DFT results

Task: estimate the PET-OMat-S (machine-learned potential) result for Al9Nb2Ti in Fmmm, no. 69 (under an applied pressure of 10 GPa).
Answer: lowest Γ-point phonon frequency excluding acoustic modes (imaginary reported as negative) 129.8 cm⁻¹

Task: estimate the r2SCAN+rVV10 result for Ni(001) on Al2O3(100) (β-gallia structure) (remark: this method failed a lab check: a work of adhesion's change between two substrates).
Answer: work of separation 0.910 J/m2, work of adhesion (capped at twice the metal surface energy) 0.907 J/m2 and contact angle 134 degrees
Experiment gives Ni on Al2O3 a work of adhesion of 0.435 J/m² (polycrystal, solid metal, sintered at 1000 C in H2).

Q: What does r2SCAN meta-GGA give for NaZn13-type Co13La?
A: The N(E_F) is 0.87 per eV per atom.

Task: estimate the r2SCAN meta-GGA result for Pd2Ni2Ti3As4 in Pm, no. 6.
Answer: elastic modulus c44 61.2 GPa, elastic modulus c55 48.7 GPa, elastic modulus c66 76.0 GPa, elastic modulus c15 -0.3 GPa, elastic modulus c25 1.8 GPa and elastic modulus c35 2.0 GPa

Q: What does r2SCAN+U give for WBaF5 in C2/c, no. 15?
A: The energy above the ground-state hull is 109 meV per atom and the density ρ is 5.01 g/cm³.

Task: estimate the r2SCAN meta-GGA result for AuMg4Ba in Pmma, no. 51.
Answer: atomic volume 27.2 Å3/atom

Task: estimate the r2SCAN meta-GGA result for CuIr2Ca2 in Immm, no. 71.
Answer: electron–phonon coupling constant λ 0.26, proportion of the total e-ph coupling strength λ carried by the three lowest-lying branches 27 %, superconducting transition temperature 0.00 K, anisotropic T_c 0.00 K, renormalized Sommerfeld coefficient γ_0(1 + λ_ep) 5.0 mJ/(K² mol of formula units) and density of states at the Fermi level for both spins 0.34 per eV per atom

Task: estimate the r2SCAN+U result for V8Sr16O31 in P1, no. 1.
Answer: shear elastic modulus 71.6 GPa, Young modulus 180 GPa, Poisson's ratio ν 0.26, density ρ 5.12 g/cm³, bulk modulus under hydrostatic loading 124 GPa and universal elastic anisotropy index 0.05

Q: What does r2SCAN meta-GGA give for Ni6MnAs in P4/mmm, no. 123?
A: The Mn 3d contribution to N(E_F) in states per eV per Mn atom is 0.17, the Ni 3d contribution to N(E_F) in states per eV per Ni atom is 0.60, the As 4s contribution to N(E_F) in states per eV per As atom is 0.025 and the As 4p contribution to N(E_F) in states per eV per As atom is 0.23.

Q: What does r2SCAN+rVV10 give for osmium heptafluoride in P-1, no. 2?
A: The net magnetic moment μ is 0.00 μB/atom.

Q: What does DFT (PBEsol) give for CuNiSc in Imma, no. 74?
A: The atomic volume is 13.8 Å3/atom.

Task: estimate the r2SCAN+rVV10 result for the (001) surface of Cu(NH3)2Br in C2/c (ending in H over half a plane of Cu and NH, from the bulk band edges).
Answer: E_vac − E_CBM 1.35 eV

Task: estimate the r2SCAN meta-GGA result for FeMn3La2Si4 in P-4m2, no. 115.
Answer: largest local moment 3.61 μ_B, spontaneous magnetization 0.18 T, absolute DOS spin polarization at E_F 4 % and energy gain of the FM state over the most stable alternative spin configuration -105 meV per magnetic atom

Task: estimate the r2SCAN meta-GGA result for CaNb2O4 in Pbcn.
Answer: density ρ 5.47 g/cm³, formation energy ΔE_cp relative to the most competing phases 17 meV per atom and cohesive energy E_c 6.67 eV/atom

Task: estimate the r2SCAN+rVV10 result for zirconium disulfide in P6_3mc, no. 186.
Answer: area-normalized exfoliation energy 16.8 meV/Å², E_exf per atom 66 meV per atom, single-layer ionization energy (IE) 6.79 eV and monolayer electron affinity 5.27 eV

Task: estimate the r2SCAN meta-GGA result for HfTi2Al2 in P4/mbm.
Answer: enthalpy of formation -0.36 eV/atom

Q: What does r2SCAN+rVV10 give for Zn3In2Se6 in R3 (at 600 K)?
A: The median free path ℓ of the phonons that carry heat is 50 nm, the median velocity of the phonons responsible for heat conduction is 1.8 km s⁻¹ and the thermal-conductivity-weighted median phonon lifetime is 27 ps.

Task: estimate the r2SCAN+rVV10 result for hafnium silicate (100) grown on zirconium silicate (100).
Answer: work of separation 2.67 J/m2, shortest interatomic distance across the interface 2.11 Å and interfacial dipole shift 0.04 eV

Task: estimate the DFT (PBEsol) result for GeHfO4 in Amm2, no. 38.
Answer: calculated minimum direct band gap 4.474 eV

Task: estimate the r2SCAN meta-GGA result for Al2Pd7Ba3 in R-3m, no. 166.
Answer: colour parameter L* 76, CIE a* 1, CIELAB b* 0.00 and C* (CIELAB color) 1

Task: estimate the r2SCAN meta-GGA result for GaSr4Ge3 in Pmm2, no. 25.
Answer: enthalpy of formation -0.69 eV/atom

Q: What does r2SCAN meta-GGA give for AuNa3Ge4 in Pmmn, no. 59?
A: The Au 5d electron count per atom (filled states) is 9.6, the normalized first moment of the occupied Au 5d projected density of states about E_F is -5.14 eV, the Ge 4s electron count per atom (filled states) is 1.6, the normalized first moment of the occupied Ge 4s projected density of states about E_F is -8.23 eV, the Ge 4p electron count per atom (filled states) is 2.9 and the normalized first moment of the occupied Ge 4p projected density of states about E_F is -3.20 eV.

Q: What does DFT-LDA give for ordered Mg0.5Cd0.5SiAs2 in I-4, no. 82?
A: The calculated band-gap energy is 1.18 eV.

Task: estimate the MVS result for a slab cut parallel to the (110) plane of InPtY2 (thickness t ≈ 10 Å (ordered-cell indices), Cd substitution at the outermost In sites).
Answer: density of states N(E) averaged over approximately E_F ± 0.2 eV 0.717 states/eV per atom